Calculated properties

According to r2SCAN+rVV10, Ra3SSe3Sn (R3m) has a cell volume V (hexagonal axes, Z = 3) of 871.9 Å³.

At the DFT-PBEsol level, NiV3 (Pm-3n) shows a cell volume V (8 atoms) of 97.82 Å³ and a volume per atom of 12.23 Å³.

According to DFT-r2SCAN, Ti4SnN2 (Cmcm) has a cell volume V (Z = 4) of 373.4 Å³.

According to DFT-r2SCAN, thorium monoantimonide (ThSb) (Pm-3m) has a cell volume V of 58.20 Å³ and a number of atoms in the cell of 2.